First-principles data

cubic Ti<sub>3</sub>PSe<sub>3</sub> in I4<sub>1</sub>32; r2SCAN; plasma frequency 0.75 eV; Fermi-surface rms average of v<sub>F</sub> 1.36 ×10⁵ m/s; ρ<sub>0λ</sub> product 130 ×10⁻¹⁶ Ω m²
tetragonal Ag<sub>2</sub>CdGeTe<sub>4</sub> in I-42m, temperature: 300; Boltzmann equation in r2SCAN+rVV10 (remark: without scattering by electrons); mean phonon thermal conductivity κ<sub>ph</sub> at 300 K calculated using r2SCAN with van der Waals corrections 0.80 W m-1 K-1; smallest eigenvalue of the κ<sub>L</sub> tensor at 300 K (r2SCAN-BTE) 0.64 W m-1 K-1; κ<sub>ph</sub> anisotropy ratio (max/min, 300 K, r2SCAN-BTE) 1.37
orthorhombic MgGaF<sub>5</sub> in C222<sub>1</sub>; r2SCAN; phonon contribution to the Helmholtz free energy (T = 50 K) 59 meV atom⁻¹; phonon contribution to the Helmholtz free energy (T = 100 K) 58 meV atom⁻¹; phonon contribution to the Helmholtz free energy (T = 200 K) 49 meV atom⁻¹; phonon contribution to the Helmholtz free energy (T = 298 K) 32 meV atom⁻¹; phonon contribution to the Helmholtz free energy (T = 600 K) -57 meV atom⁻¹; phonon contribution to the Helmholtz free energy (T = 1000 K) -231 meV atom⁻¹
anatase titanium dioxide in I4<sub>1</sub>/amd, interstitial Mo diffusion, q=+4; HSE06 (remark: If the spin changes on the way, to 2 unpaired electrons, the barrier in r2SCAN could be as low as 1.45 eV; If the spin changes on the way, to 2 unpaired electrons, the barrier in HSE06 could be as low as 1.45 eV); migration barrier in all three dimensions 1.81 eV
BaSc2S4 in Pnma; r2SCAN; electron polaron coupling constant α 1.40; electron-polaron binding energy E<sub>b</sub> 60 meV; conduction-band polaron mass 0.80 m_0; hole Fröhlich parameter α<sub>h</sub> 1.70; polaronic binding energy of a hole 74 meV; effective mass of the hole polaron 1.2 m_0
tetragonal ScHfBi in I4/mmm; r2SCAN; wavelength at the reflectance minimum 530 nm; dip reflectivity R<sub>dip</sub> 35 %
orthorhombic FeCo<sub>2</sub>Ni<sub>2</sub>Pt in Amm2, Amm2 atomic arrangement with 57% mixed pairs; OFR2; net spin moment 1.32 μ_B/atom
SrIr2Al9 in P6/mmm; r2SCAN; unscreened free-electron (Drude) plasma energy 3.36 eV; minimum unscreened ħω_p over polarizations 3.00 eV; lowest plasmon excitation energy 15.91 eV; solar absorptance of an opaque sample 47 %; T<sub>vis</sub> of a 10 nm film 12 %; spectral width of the hyperbolic regime 0.15 eV
orthorhombic Ra<sub>2</sub>PO<sub>2</sub>N<sub>2</sub>H in P2<sub>1</sub>2<sub>1</sub>2<sub>1</sub>; r2SCAN+D4; crystal density 7.33 g/cc; E<sub>hull</sub> (compound itself excluded from the hull) -37 meV atom⁻¹
AgCuGe2Te4 in Fmm2; r2SCAN+rVV10; elastic tensor component C<sub>44</sub> 23.3 GPa; elastic tensor component C<sub>55</sub> 23.3 GPa; elastic tensor component C<sub>66</sub> 14.1 GPa
orthorhombic MgRuZn<sub>4</sub> in Immm; r2SCAN; Ru quadrupolar coupling constant C<sub>Q</sub> (absolute value) 39.5 MHz; highest-frequency Ru NQR line 11.1 MHz; V<sub>zz</sub>(Zn) 6.06 ×10²¹ V/m²; EFG asymmetry (Zn) 0.19; Zn quadrupolar coupling constant C<sub>Q</sub> (absolute value) 17.9 MHz; highest-frequency Zn NQR line 5.32 MHz
trigonal Ca<sub>3</sub>Cu<sub>4</sub>Sb<sub>4</sub> in P-3m1; r2SCAN; density of states at the Fermi energy 0.30 per eV per atom